Calculated properties

r2SCAN's bands with HSE06's correction to the gap (with spin-orbit coupling) predicts that MgHgSi2P4 in I-4 (temperature: 900, carriers: holes, doping: 19) has a computed band gap including spin-orbit coupling of 2.19 eV.

HSE06+D3 gives an isolated sheet of GaSF in Pnnm (2-layer stack) an energy of cleavage of 0.31 J m⁻².

DFT-r2SCAN gives MgP2 in P43212 a powder SHG coefficient of 0.00 pm/V and a maximum SHG coefficient d for parallel pump and harmonic polarizations of 0.00 pm/V.

r2SCAN + spin-orbit coupling gives LiIn3F6 in Fm-3m a r²SCAN bandgap including SOC of 3.04 eV.

DFT-r2SCAN gives ZnGaAlGeN4 in I-4 (temperature: 300) a κL along c at 300 K (r2SCAN-BTE) of 74.73 W m-1 K-1.

r2SCAN+rVV10 predicts that amorphous silicon zirconium oxide (Si0.94Zr0.06O2) (remark: a learned potential made the glass) has a harmonic vibrational heat capacity per unit mass at 100 K of 0.252 kJ/(kg K), a harmonic vibrational heat capacity per unit mass at 150 K of 0.394 kJ/(kg K), a harmonic vibrational heat capacity per unit mass at 200 K of 0.514 kJ/(kg K), a harmonic vibrational heat capacity per unit mass at 250 K of 0.614 kJ/(kg K), a harmonic vibrational heat capacity per unit mass at 300 K of 0.700 kJ/(kg K) and a harmonic vibrational heat capacity per unit mass at 400 K of 0.830 kJ/(kg K).

DFT-r2SCAN gives LiMoO2(PO4) in Pbcn a computed band-gap energy of 2.83 eV.

DFT-r2SCAN gives Y2HfN3 in Immm an unscreened intraband plasma energy of 5.29 eV, an unscreened plasma energy (minimum over polarisation directions) of 5.13 eV, an energy of the lowest-lying plasmon of 2.09 eV, a width of the transparent window on the high-energy side of the plasmon of 0.76 eV, a LSPR quality factor −ε′/ε″ (λ = 633 nm) of 1.6 and a solar absorptance αs (opaque) of 41 %.

DFT-r2SCAN gives NbAg2Zn3 in P4/mmm an unscreened intraband plasma energy of 6.22 eV, an unscreened plasma energy (minimum over polarisation directions) of 5.26 eV, an energy of the lowest-lying plasmon of 12.33 eV, a LSPR quality factor −ε′/ε″ (λ = 633 nm) of 0.29, a solar absorptance αs (opaque) of 35 % and a luminous transmittance of a 10 nm thick film of 28 %.

DFT-r2SCAN predicts that TlCdPS4 in P21/m has an electronic band gap at the r2SCAN level without SOC of 1.76 eV.

r2SCAN+rVV10 gives the (110) surface of BePo in F-43m a γ_surf of 0.48 J m⁻².

DFT-r2SCAN predicts that a B(011) slab in Pnnm (outermost layer B, subsurface B, B and B) has a scalar surface stress ½ Tr f (positive if tensile) of -1.7 N/m.

DFT-HSE06 gives HfPdZn2 in F-43m a softest optical mode frequency at q = 0 (negative if unstable) of 121.3 cm⁻¹.

DFT-HSE06 predicts that Pt on Si's site in amorphous La2Si2O7 (remark: this method missed its lab check; a learned potential made the glass) has a standard deviation of the site distribution of vertical levels for the 0 to -1 transition, referenced to the valence band top of 1.00 eV, a standard deviation of the site distribution of vertical levels for the -1 to 0 transition, referenced to the valence band top of 0.26 eV, a standard deviation of the site distribution of vertical levels for the -1 to -2 transition, referenced to the valence band top of 0.43 eV, a standard deviation of the site distribution of vertical levels for the -2 to -1 transition, referenced to the valence band top of 0.31 eV and a standard deviation of the site distribution of vertical levels for the -3 to -2 transition, referenced to the valence band top of 0.60 eV.

DFT-PBEsol predicts that Ta3GeAs5 in C2 has a mean nearest-neighbour (NN) distance of germanium for a coordination number of 10 of 2.786 Å and a mean nearest-neighbour (NN) distance of arsenic for a coordination number of 10 of 2.798 Å.

r2SCAN+U gives a random alloy of V0.75Ru0.25O2 in Pmma (remark: The cell didn't keep the structure that is given, since the atoms of one kind of site moved 0.13 Å together, so its values are those of a distorted form) a ΔHf of -2.15 eV per atom.